{"compound": "gold sulfide Au2S", "space_group": "Pbcm, No. 57", "method": "r2SCAN+rVV10", "total magnetic moment per formula unit [μB]": 0.00}
{"compound": "GaDyH4F2", "space_group": "I4/mmm, No. 139", "method": "B3PW91", "remark": "another spin order may be lower", "net magnetic moment [μB per formula unit]": 5.00}
{"compound": "WCa2PN5", "space_group": "Cc, No. 9", "method": "r2SCAN meta-GGA", "magnetic moment [μB per formula unit]": 0.00}
{"compound": "ZnTeO4", "space_group": "P2/c, No. 13", "method": "HSE06 hybrid DFT", "magnetic moment [μB/formula unit]": 0.00}
{"compound": "TiO(CO3)", "space_group": "Pnma", "method": "r2SCAN+rVV10", "magnetic moment [μB per formula unit]": 0.00}
{"compound": "Y3ZnGa", "space_group": "Cmcm", "method": "r2SCAN meta-GGA", "total magnetic moment [μB/formula unit]": 0.00}
{"compound": "Mn-Pt-Cu compound MnPt4Cu3", "space_group": "I4/mmm, No. 139", "method": "r2SCAN meta-GGA", "total magnetic moment [μB per formula unit]": 0.00}
{"compound": "GdMnFeO5", "space_group": "Pbam", "method": "r2SCAN meta-GGA", "total spin moment [μB per formula unit]": 5.00}